First-principles data

Formula, Space group, System, Theory, Remark, Result
Ca₂Ni₄GaAs₃, "P4̄m2, #115", -, r2SCAN, -, main component Vzz of the EFG tensor at Ca -1.00 ×10²¹ V/m²; asymmetry parameter η of the Ca EFG tensor 0.67; Ca quadrupolar coupling constant CQ (absolute value) 0.987 MHz; maximum calcium nuclear quadrupole resonance (NQR) frequency 0.201 MHz; main component Vzz of the EFG tensor at Ga -7.81 ×10²¹ V/m²; asymmetry parameter η of the Ga EFG tensor 0.00
iron monoboride (FeB), "Cmcm, #63", "+6.75% shear, axes [100] and [001]", HSE06, "doubtful: the cells may be in different spin or electronic states, so their differences needn't come from the stated change", lowest zone-center optical phonon frequency (negative if imaginary) 92.37 cm-1
Hf₂V₃Si₄, "P2₁/c, #14", -, r2SCAN, -, nearest-neighbour Si–Si distance 2.39 Å; distance between the nearest vanadium and silicon atoms 2.41 Å; distance between the nearest hafnium and silicon atoms 2.67 Å
MgTiPt₆, "P4/mmm, #123", -, EAM (force field), -, compression modulus 204 GPa
Sr₂CaPt₉, "R3̄m, #166", -, r2SCAN, -, reflectivity at 450 nm 55 %; reflectivity at 550 nm 61 %; reflectivity at 633 nm 63 %; reflectivity at 650 nm 64 %
Cu5Te6, C2/m, -, r2SCAN, -, ⟨q_Bader⟩(Cu) 0.25 e; ⟨q_Bader⟩(Te) -0.21 e
MgRh₃In₂, "P3̄m1, #164", "(101̄0) face, 15.5 Å slab", HSE06, -, density of electronic states g(E) within roughly 0.2 eV on either side of the Fermi level 0.285 states/eV per atom
Y3Rh2PdSn3, P-62m, -, r2SCAN, -, volume-normalized absorption cross section of a small nanosphere in water (400–700 nm) 14 μm²/μm³; volume-normalized absorption cross section of a small nanosphere in water (700–1350 nm) 4.1 μm²/μm³
perovskite Ti₃AlC, -, -, GAM, -, average volume per atom 14.3 Å³ per atom
EuRu₂As₂, "I4/mmm, #139", -, r2SCAN, -, dω_max/dP 2.0 cm-1/GPa; −∂ln ν/∂ln V for the topmost phonon mode 0.46; minimum mode Grüneisen parameter γ_min (ω ≥ 50 cm-1) -0.5; B 63 GPa
Sc₂GeTe₄, "C2/m, #12", for T = 300 K, r2SCAN+rVV10, -, phononic part of the thermal conductivity 1.2 W/mK; isotope-pure lattice thermal conductivity (LTC) 1.2 W/mK; κph with boundary scattering for 100 nm grains 0.97 W/mK; lattice thermal diffusivity (D_lat) 0.86 mm²/s; CV 1.36 MJ/(m³ K); heat-capacity-weighted relative anharmonic linewidth (% of phonon frequency) 4.2
NdCuTe2, P21/c, (110) surface, r2SCAN, -, E_surf 0.42 J m-2